2H-MoTe2 (P63/mmc), Mo on Te's site by DFT-HSE06 (remark: further charges may be stable) => emission FWHM at 300 K for hole capture in charge state -1 0.22 eV
La3Ru2Cu (P4/mmm) by DFT-r2SCAN => unscreened intraband plasma energy 3.76 eV, minimum unscreened ħω_p over polarizations 3.40 eV, position of the lowest plasmon resonance 11.03 eV, percentage of solar radiation absorbed by an opaque slab 40 %, visible transmittance T_vis at a film thickness of 10 nm 19 %, spectral width of the indefinite-permittivity range 0.00 eV
Nb4B (P4/nbm) by DFT-r2SCAN => enthalpy of formation -0.04 eV per atom
K3Al2(PO4)3 (Pna21) by DFT-r2SCAN => band gap pressure coefficient 113 meV/GPa, calculated ∂E_g/∂(ln V) -3.75 eV, calculated dE_g^dir/d ln V -3.75 eV, bulk modulus of elasticity 33.1 GPa
1L-ZrSeS/1L-PtSeTe by HSE06 with r²SCAN's spin-orbit shift (remark: unreliable, as it has next to no gap) => calculated E_g(PtSeTe) 1.13 eV, calculated E_g(ZrSeS) 1.38 eV
Zr6GaSn (Pm-3) by DFT-r2SCAN => real part of the dielectric constant at a wavelength of 633 nm -5.6, ε″(633 nm) 21
SrN3F (P21/m) by DFT-r2SCAN => volume per atom 14.4 Å^3/atom
Sb2Se2S (R3m), electron carriers by HSE06+SOC => peak thermoelectric power factor per relaxation time at 300 K for a thermopower magnitude of 100 μV/K or more 2.6 ×10¹⁰ W/(m K² s), peak thermoelectric power factor per relaxation time at 600 K for a thermopower magnitude of 100 μV/K or more 8.2 ×10¹⁰ W/(m K² s)
AlGaN2(10-10) contacted by W5Si3 by DFT-r2SCAN => energy per unit interface area 1.95 J m-2
monoclinic gallium(III) oxide, vacancy–S complex (Va_Ga–S_O) by DFT-r2SCAN (remark: S_O–v_Ga(+5) may not be converged; S_O–v_Ga can rearrange into a lower defect) => metastable (5+/4+) thermodynamic transition level above the valence band edge 0.77 eV
amorphous Si0.5Y0.41Al0.09O1.75 by a learned potential => mass per unit volume 3.610 g cm⁻³, atomic density 73.895 atoms/nm³, mean cationic coordination number 5.102
Mg2Au6Sn (C2/m) by DFT-r2SCAN => main component V_zz of the EFG tensor at Mg 0.29 ×10²¹ V/m², η_Q(Mg) 0.81, magnitude of e²qQ/h at the Mg site 1.39 MHz, position of the highest-frequency peak in the magnesium NQR spectrum 0.380 MHz, main component V_zz of the EFG tensor at Sn 6.76 ×10²¹ V/m², η_Q(Sn) 0.64
Y5Ru2 (C2/c), 99Ru Mössbauer spectrum by DFT-r2SCAN => Ru Mössbauer isomer shift with respect to ruthenium metal 0.26 mm/s, e²qQ for Ru 0.41 mm/s, main component V_zz of the EFG tensor at Ru 5.31 ×10²¹ V/m², η_Q(Ru) 0.70
In3P (R-3m) by DFT-HSE06 => calculated energy band gap 0.00 eV
Pd2AuBi (P4/mmm) by DFT-r2SCAN => magnitude of e²qQ/h at the Bi site 91.0 MHz, position of the highest-frequency peak in the bismuth NQR spectrum 15.2 MHz
Fe3AsN (I4/mcm) by DFT-r2SCAN => enthalpy of formation 0.00 eV per atom